MgCN2 (P63/mmc), N_i
functional: r2SCAN with HSE06 band edges
ZPL energy for electron capture by the 0 charge state: 2.51 eV
Franck–Condon relaxation energy on electron trapping by the 0 charge state: 1.36 eV
average phonon energy ⟨ħω⟩ for electron trapping at a defect of charge 0: 108 meV
S (Huang–Rhys, lower bound) for e⁻ capture at q = 0: 12.5
classical electron capture barrier for charge state 0: 0.24 eV
peak photon energy emitted if electron capture by the 0 charge state is radiative: 1.15 eV

CdSnF6 (R-3), O on F's site
functional: r2SCAN with HSE06 band edges
0–0 transition energy for hole capture starting from charge state -1: 4.04 eV
lattice relaxation energy for hole capture by the -1 charge state: 1.38 eV
mean phonon energy E_ph for capture of a hole by the -1 charge state: 52 meV
S (Huang–Rhys, lower bound) for h⁺ capture at q = -1: 26.6
classical nonradiative hole-trapping barrier (defect charge -1 before capture): 1.27 eV
luminescence peak if a centre of charge -1 captures a hole radiatively: 2.65 eV

zirconium sulfide (ZrS3) (P21/m), V_Zr
functional: r2SCAN+rVV10 with HSE06 band edges
remark: further charges may be stable
ZPL energy for electron capture by the 0 charge state: 1.06 eV
classical electron capture barrier for charge state 0: 0.01 eV

calcium tungsten oxide (CaWO4) (I41/a), W_i
functional: r2SCAN with HSE06 band edges
remark: further charges may be stable
ZPL energy for electron capture by the +3 charge state: 3.37 eV
Franck–Condon relaxation energy on electron trapping by the +3 charge state: 0.97 eV
average phonon energy ⟨ħω⟩ for electron trapping at a defect of charge +3: 47 meV
S (Huang–Rhys, lower bound) for e⁻ capture at q = +3: 20.8
peak photon energy emitted if electron capture by the +3 charge state is radiative: 2.40 eV

AgCu2PS4 (Pmn21), H_i
functional: r2SCAN with HSE06 band edges
0–0 transition energy for hole capture starting from charge state 0: 1.44 eV
lattice relaxation energy for hole capture by the 0 charge state: 0.49 eV
mean phonon energy E_ph for capture of a hole by the 0 charge state: 23 meV
S (Huang–Rhys, lower bound) for h⁺ capture at q = 0: 21.5
classical nonradiative hole-trapping barrier (defect charge 0 before capture): 0.46 eV
luminescence peak if a centre of charge 0 captures a hole radiatively: 0.95 eV

rhombohedral BaTiO3 (R3m), interstitial Cr
functional: DD-RSH-CAM
ZPL energy for electron capture by the +3 charge state: 3.14 eV
Franck–Condon relaxation energy on electron trapping by the +3 charge state: 1.02 eV
average phonon energy ⟨ħω⟩ for electron trapping at a defect of charge +3: 80 meV
S (Huang–Rhys, lower bound) for e⁻ capture at q = +3: 12.9
classical electron capture barrier for charge state +3: 1.10 eV
peak photon energy emitted if electron capture by the +3 charge state is radiative: 2.12 eV

ScVO2(SeO3)2 (P21/c), N_O, site 4e at 0.5 0.57 0.97
functional: r2SCAN with HSE06 band edges
ZPL energy for electron capture by the 0 charge state: 2.39 eV
Franck–Condon relaxation energy on electron trapping by the 0 charge state: 0.97 eV
average phonon energy ⟨ħω⟩ for electron trapping at a defect of charge 0: 64 meV
S (Huang–Rhys, lower bound) for e⁻ capture at q = 0: 15.3
classical electron capture barrier for charge state 0: 0.52 eV
peak photon energy emitted if electron capture by the 0 charge state is radiative: 1.42 eV

CaGaO(BO3) (Ccc2), V_B
functional: r2SCAN with HSE06 band edges
0–0 transition energy for hole capture starting from charge state -1: 3.06 eV
classical nonradiative hole-trapping barrier (defect charge -1 before capture): 0.26 eV

wurtzite CdS, P_S
functional: HSE
ZPL energy for electron capture by the 0 charge state: 1.40 eV
Franck–Condon relaxation energy on electron trapping by the 0 charge state: 0.42 eV
average phonon energy ⟨ħω⟩ for electron trapping at a defect of charge 0: 26 meV
S (Huang–Rhys, lower bound) for e⁻ capture at q = 0: 16.3
classical electron capture barrier for charge state 0: 0.57 eV
peak photon energy emitted if electron capture by the 0 charge state is radiative: 0.98 eV

In2TiO5 (Pnma), Ti vacancy
functional: r2SCAN with HSE06 band edges
0–0 transition energy for hole capture starting from charge state 0: 1.86 eV
classical nonradiative hole-trapping barrier (defect charge 0 before capture): 0.12 eV

cristobalite-type BAsO4, Si_As
functional: r2SCAN with HSE06 band edges
remark: further charges may be stable
ZPL energy for electron capture by the 0 charge state: 4.47 eV
Franck–Condon relaxation energy on electron trapping by the 0 charge state: 1.43 eV
average phonon energy ⟨ħω⟩ for electron trapping at a defect of charge 0: 102 meV
S (Huang–Rhys, lower bound) for e⁻ capture at q = 0: 14.0
classical electron capture barrier for charge state 0: 1.61 eV
peak photon energy emitted if electron capture by the 0 charge state is radiative: 3.03 eV

magnesium platinum oxide (Mg2Pt3O8) (C2/m), H_i
functional: r2SCAN with HSE06 band edges
0–0 transition energy for hole capture starting from charge state 0: 2.01 eV

Si2(CN2)N2 (Aea2), Al_Si
functional: r2SCAN with HSE06 band edges
remark: further charges may be stable
ZPL energy for electron capture by the 0 charge state: 4.42 eV
Franck–Condon relaxation energy on electron trapping by the 0 charge state: 0.68 eV
average phonon energy ⟨ħω⟩ for electron trapping at a defect of charge 0: 92 meV
S (Huang–Rhys, lower bound) for e⁻ capture at q = 0: 7.4
classical electron capture barrier for charge state 0: 5.17 eV
peak photon energy emitted if electron capture by the 0 charge state is radiative: 3.74 eV

TiGeO4 (Cmmm), O_i
functional: r2SCAN with HSE06 band edges
remark: further charges may be stable
0–0 transition energy for hole capture starting from charge state -2: 2.13 eV

HP2-SiS2 (P21/c), Mn_Si, site 4e at 0.2 0.13 0.66
functional: r2SCAN with HSE06 band edges
remark: further charges may be stable
ZPL energy for electron capture by the 0 charge state: 2.12 eV
Franck–Condon relaxation energy on electron trapping by the 0 charge state: 0.53 eV
average phonon energy ⟨ħω⟩ for electron trapping at a defect of charge 0: 42 meV
peak photon energy emitted if electron capture by the 0 charge state is radiative: 1.58 eV

tetragonal SrHfO3, N_O, site 4a at 0 0 0.25
functional: r2SCAN with HSE06 band edges
remark: The perfect crystal gains by a distortion that a defect or a carrier set off in another calculation, so it is probably unstable at 0 K, and these numbers are for the undistorted form
ZPL energy for electron capture by the 0 charge state: 3.69 eV
Franck–Condon relaxation energy on electron trapping by the 0 charge state: 1.29 eV
average phonon energy ⟨ħω⟩ for electron trapping at a defect of charge 0: 49 meV
S (Huang–Rhys, lower bound) for e⁻ capture at q = 0: 26.3
peak photon energy emitted if electron capture by the 0 charge state is radiative: 2.40 eV

Sr2O(CN2) (R-3m), Li on Sr's site
functional: r2SCAN with HSE06 band edges
remark: further charges may be stable
ZPL energy for electron capture by the 0 charge state: 3.99 eV
Franck–Condon relaxation energy on electron trapping by the 0 charge state: 0.78 eV
average phonon energy ⟨ħω⟩ for electron trapping at a defect of charge 0: 51 meV
S (Huang–Rhys, lower bound) for e⁻ capture at q = 0: 15.3
classical electron capture barrier for charge state 0: 3.33 eV
peak photon energy emitted if electron capture by the 0 charge state is radiative: 3.21 eV

Mg3TeO6 (R-3), F_O, site 18f at 0.03 0.2 0.4
functional: r2SCAN with HSE06 band edges
remark: further charges may be stable
0–0 transition energy for hole capture starting from charge state -1: 3.83 eV
lattice relaxation energy for hole capture by the -1 charge state: 1.38 eV
mean phonon energy E_ph for capture of a hole by the -1 charge state: 61 meV
S (Huang–Rhys, lower bound) for h⁺ capture at q = -1: 22.7
classical nonradiative hole-trapping barrier (defect charge -1 before capture): 1.08 eV
luminescence peak if a centre of charge -1 captures a hole radiatively: 2.45 eV

Ba2LaSbO6 (R-3), V_Ba
functional: r2SCAN with HSE06 band edges
remark: further charges may be stable
ZPL energy for electron capture by the -1 charge state: 4.76 eV
Franck–Condon relaxation energy on electron trapping by the -1 charge state: 1.43 eV
average phonon energy ⟨ħω⟩ for electron trapping at a defect of charge -1: 53 meV
S (Huang–Rhys, lower bound) for e⁻ capture at q = -1: 27.1
classical electron capture barrier for charge state -1: 1.95 eV
peak photon energy emitted if electron capture by the -1 charge state is radiative: 3.34 eV

larnite (Ca2SiO4), O_i
functional: r2SCAN with HSE06 band edges
remark: further charges may be stable
ZPL energy for electron capture by the -1 charge state: 3.58 eV
Franck–Condon relaxation energy on electron trapping by the -1 charge state: 1.77 eV
average phonon energy ⟨ħω⟩ for electron trapping at a defect of charge -1: 75 meV
S (Huang–Rhys, lower bound) for e⁻ capture at q = -1: 23.6
classical electron capture barrier for charge state -1: 0.46 eV
peak photon energy emitted if electron capture by the -1 charge state is radiative: 1.81 eV

Ti(SeO3)2 (P21/c), interstitial Li
functional: r2SCAN with HSE06 band edges
remark: further charges may be stable
0–0 transition energy for hole capture starting from charge state 0: 3.40 eV
lattice relaxation energy for hole capture by the 0 charge state: 0.79 eV
mean phonon energy E_ph for capture of a hole by the 0 charge state: 88 meV
S (Huang–Rhys, lower bound) for h⁺ capture at q = 0: 8.9
classical nonradiative hole-trapping barrier (defect charge 0 before capture): 2.17 eV
luminescence peak if a centre of charge 0 captures a hole radiatively: 2.62 eV

Zr(PO4)F (C2/c), V_O, site 8f at 0.16 0.01 0.41
functional: r2SCAN with HSE06 band edges
0–0 transition energy for hole capture starting from charge state -1: 5.40 eV
lattice relaxation energy for hole capture by the -1 charge state: 1.04 eV
mean phonon energy E_ph for capture of a hole by the -1 charge state: 87 meV
S (Huang–Rhys, lower bound) for h⁺ capture at q = -1: 12.0
classical nonradiative hole-trapping barrier (defect charge -1 before capture): 4.56 eV
luminescence peak if a centre of charge -1 captures a hole radiatively: 4.36 eV

barium zinc tin sulfide (BaZnSnS4) (Fdd2), Ni_Sn, site 16b at 0.07 0.38 0.29
functional: r2SCAN+rVV10 with HSE06 band edges
remark: further charges may be stable
ZPL energy for electron capture by the 0 charge state: 2.20 eV
Franck–Condon relaxation energy on electron trapping by the 0 charge state: 0.56 eV
average phonon energy ⟨ħω⟩ for electron trapping at a defect of charge 0: 34 meV
S (Huang–Rhys, lower bound) for e⁻ capture at q = 0: 16.8
classical electron capture barrier for charge state 0: 1.19 eV
peak photon energy emitted if electron capture by the 0 charge state is radiative: 1.64 eV

TaRuAs (F-43m), Ru vacancy
functional: r2SCAN with HSE06 band edges
0–0 transition energy for hole capture starting from charge state +1: 1.04 eV
lattice relaxation energy for hole capture by the +1 charge state: 0.10 eV
luminescence peak if a centre of charge +1 captures a hole radiatively: 0.94 eV
PL band width W(300 K) for hole capture by the +1 state: 0.17 eV